Calculated properties

Ni$_2$Al$_3$ with 1 of 8 Ni atoms replaced by Ag; r²SCAN; volumetric change from elements to compound -0.770 %; ΔH$_f$ -0.556 eV/atom; decomposition energy (compound minus competing phases) 0.0092 eV/atom
InLuB$_2$O$_6$ (R-3, #148); GGA-PBEsol; orientationally averaged electronic relative permittivity ε$_r$,∞ 3.609; mean linear expansion coefficient α at 300 K 3.885 10⁻⁶/K; Gruneisen gamma at 300 K 0.718; C$_p$ at 300 K 163.6 J/(mol K); 298.15 K entropy 168.4 J/(mol K); directionally averaged long-wavelength refractive index 1.900